First-principles data

Formula	Space group	Theory	Result
MnTiZr6	P-6m2	DFT-PBEsol	unit cell volume (8 atoms) 164.3 Å³
Ti8AgAuAl6	I4/mmm	DFT (r2SCAN)	unit cell volume 517.8 Å³; number of formula units Z 2
Co2(PO4)F	P-1	r2SCAN+U	cell volume V 196.3 Å³; number of formula units Z 2
La3CoSn	Pm-3m	optB86b-vdW+U	cell volume V 145.3 Å³; number of atoms in the cell 5
GaGeO3	P-31m	DFT (r2SCAN)	unit-cell volume (10 atoms) 124.3 Å³; volume per atom 12.43 Å³
Ba2Au4Zn3Sn	P-4m2	DFT (r2SCAN)	volume of the unit cell (Z = 1) 235.1 Å³
Al3PAs2	Cm	GFN1-xTB (tight binding)	cell volume (Z = 2) 257.6 Å³
Sm2Pt2Pb	P4/mbm	DFT-PBE	volume of the conventional unit cell (Z = 2) 239.3 Å³; volume per atom 23.93 Å³